Calculated properties

Rb2NbI6 (C2/m); r2SCAN+rVV10; cell volume (18 atoms) 729.5 Å³
HgBe2SeTe2 (Imm2); PET-MAD-S 1.6+D3(BJ) (machine-learned potential); volume of the unit cell 290.2 Å³; number of formula units Z 2; volume per atom 24.18 Å³
CdZnSe2 (R3m); PET-OMAD-S+D3(BJ) (machine-learned potential); volume of the unit cell (hexagonal axes) 292.5 Å³; number of formula units Z 3
Hf3Ni2Ir3B2 (Pbam); r²SCAN; cell volume V 273.4 Å³; number of atoms in the cell 20
V4Cr2Mn3 (P-3m1); GGA-PBEsol; unit-cell volume 103.6 Å³; number of formula units Z 1
Ge5Te6 (C2/m); r2SCAN+rVV10; unit-cell volume (22 atoms) 591.8 Å³; volume per atom 26.90 Å³
CuP2 (copper diphosphide) (P2_1/c); SCAN; unit-cell volume 189.7 Å³; number of formula units Z 4
Na2ZnSn2S6 (Fdd2); HSEsol; unit cell volume (Z = 8) 2209 Å³
Ba2AuAs (R-3m); GGA-PBEsol; unit cell volume (hexagonal axes, 12 atoms) 429.3 Å³
Pd3Si4 (C2/m); r²SCAN; volume of the unit cell 220.7 Å³; number of formula units Z 2
Pb2SnCd2Se5 (I4mm); PET-OMat-S (machine-learned potential); unit cell volume (Z = 2) 546.2 Å³
Rb2HfI5Br (I4mm); r2SCAN+rVV10; unit-cell volume (Z = 2) 730.3 Å³
NaAlPb2O6 (R3); MACE-MPA-0+D3(BJ) (machine-learned potential); unit cell volume (hexagonal axes) 374.1 Å³; number of atoms in the cell 30
Zr4CoBi2 (I4/mcm); r2SCAN+rVV10; cell volume V (28 atoms) 639.2 Å³
LiAgO2 (P4/mbm); r²SCAN; volume of the conventional unit cell 90.96 Å³; number of atoms in the cell 8
LiFeSnO4 (Pmc2_1); r2SCAN+U; volume of the conventional unit cell (14 atoms) 154.0 Å³; volume per atom 11.00 Å³